First-principles data

rock-salt PbTe (Fm-3m) | r2SCAN+rVV10 | one-dimensional r.m.s. amplitude of vibration of lead atoms at 0 K 0.042 Å | one-dimensional r.m.s. amplitude of vibration of tellurium atoms at 0 K 0.042 Å
Rb2Te2 (P-62m) | r2SCAN+rVV10 | one-dimensional r.m.s. amplitude of vibration of rubidium atoms at 0 K 0.058 Å | one-dimensional r.m.s. amplitude of vibration of tellurium atoms at 0 K 0.051 Å
MgZnSi2O6 (C2/c) | r²SCAN | one-dimensional r.m.s. amplitude of vibration of magnesium atoms at 0 K 0.051 Å | one-dimensional r.m.s. amplitude of vibration of zinc atoms at 0 K 0.042 Å | one-dimensional r.m.s. amplitude of vibration of silicon atoms at 0 K 0.040 Å | one-dimensional r.m.s. amplitude of vibration of oxygen atoms at 0 K 0.055 Å
BaSbSe2F (P-1) | r2SCAN+rVV10 | one-dimensional r.m.s. amplitude of vibration of barium atoms at 0 K 0.039 Å | one-dimensional r.m.s. amplitude of vibration of antimony atoms at 0 K 0.043 Å | one-dimensional r.m.s. amplitude of vibration of selenium atoms at 0 K 0.050 Å | one-dimensional r.m.s. amplitude of vibration of fluorine atoms at 0 K 0.067 Å
argutite (GeO2) | r²SCAN | one-dimensional r.m.s. amplitude of vibration of germanium atoms at 0 K 0.031 Å | one-dimensional r.m.s. amplitude of vibration of oxygen atoms at 0 K 0.048 Å
ZnFe2F6 (P42/mnm) | r2SCAN+U | one-dimensional r.m.s. amplitude of vibration of zinc atoms at 0 K 0.042 Å | one-dimensional r.m.s. amplitude of vibration of iron atoms at 0 K 0.043 Å | one-dimensional r.m.s. amplitude of vibration of fluorine atoms at 0 K 0.064 Å
Ga8As7P (F-43m) | r²SCAN | one-dimensional r.m.s. amplitude of vibration of gallium atoms at 0 K 0.043 Å | one-dimensional r.m.s. amplitude of vibration of arsenic atoms at 0 K 0.040 Å | one-dimensional r.m.s. amplitude of vibration of phosphorus atoms at 0 K 0.047 Å
Ho(TeO3)Cl (Pnma) | r²SCAN | one-dimensional r.m.s. amplitude of vibration of holmium atoms at 0 K 0.033 Å | one-dimensional r.m.s. amplitude of vibration of tellurium atoms at 0 K 0.037 Å | one-dimensional r.m.s. amplitude of vibration of chlorine atoms at 0 K 0.067 Å | one-dimensional r.m.s. amplitude of vibration of oxygen atoms at 0 K 0.065 Å
α-Hg2MoO4 | r2SCAN+rVV10 | one-dimensional r.m.s. amplitude of vibration of mercury atoms at 0 K 0.039 Å | one-dimensional r.m.s. amplitude of vibration of molybdenum atoms at 0 K 0.035 Å | one-dimensional r.m.s. amplitude of vibration of oxygen atoms at 0 K 0.062 Å
Zr5Sb4 (P63/mcm) | r²SCAN | one-dimensional r.m.s. amplitude of vibration of zirconium atoms at 0 K 0.039 Å | one-dimensional r.m.s. amplitude of vibration of antimony atoms at 0 K 0.035 Å
EuCuSb (P63/mmc) | r²SCAN | one-dimensional r.m.s. amplitude of vibration of europium atoms at 0 K 0.038 Å | one-dimensional r.m.s. amplitude of vibration of copper atoms at 0 K 0.050 Å | one-dimensional r.m.s. amplitude of vibration of antimony atoms at 0 K 0.038 Å
TmAsS (Pnma) | r²SCAN | one-dimensional r.m.s. amplitude of vibration of thulium atoms at 0 K 0.032 Å | one-dimensional r.m.s. amplitude of vibration of arsenic atoms at 0 K 0.040 Å | one-dimensional r.m.s. amplitude of vibration of sulfur atoms at 0 K 0.047 Å
C8H8N2Na2O14U (P-1) | r2SCAN+U | one-dimensional r.m.s. amplitude of vibration of sodium atoms at 0 K 0.072 Å | one-dimensional r.m.s. amplitude of vibration of uranium atoms at 0 K 0.032 Å | one-dimensional r.m.s. amplitude of vibration of carbon atoms at 0 K 0.056 Å | one-dimensional r.m.s. amplitude of vibration of oxygen atoms at 0 K 0.073 Å | one-dimensional r.m.s. amplitude of vibration of nitrogen atoms at 0 K 0.056 Å | one-dimensional r.m.s. amplitude of vibration of hydrogen atoms at 0 K 0.152 Å
NdMn2O5 (Pbam) | r2SCAN+U | one-dimensional r.m.s. amplitude of vibration of neodymium atoms at 0 K 0.030 Å | one-dimensional r.m.s. amplitude of vibration of manganese atoms at 0 K 0.035 Å | one-dimensional r.m.s. amplitude of vibration of oxygen atoms at 0 K 0.052 Å
CoPtIrO6 (P-31c) | r2SCAN+U | one-dimensional r.m.s. amplitude of vibration of cobalt atoms at 0 K 0.042 Å | one-dimensional r.m.s. amplitude of vibration of platinum atoms at 0 K 0.026 Å | one-dimensional r.m.s. amplitude of vibration of iridium atoms at 0 K 0.026 Å | one-dimensional r.m.s. amplitude of vibration of oxygen atoms at 0 K 0.052 Å
SrZr3O4F6 (Fm-3m) | r²SCAN | one-dimensional r.m.s. amplitude of vibration of strontium atoms at 0 K 0.045 Å | one-dimensional r.m.s. amplitude of vibration of zirconium atoms at 0 K 0.031 Å | one-dimensional r.m.s. amplitude of vibration of oxygen atoms at 0 K 0.051 Å | one-dimensional r.m.s. amplitude of vibration of fluorine atoms at 0 K 0.060 Å
La2WN4 (Fddd) | r²SCAN | one-dimensional r.m.s. amplitude of vibration of lanthanum atoms at 0 K 0.034 Å | one-dimensional r.m.s. amplitude of vibration of tungsten atoms at 0 K 0.028 Å | one-dimensional r.m.s. amplitude of vibration of nitrogen atoms at 0 K 0.059 Å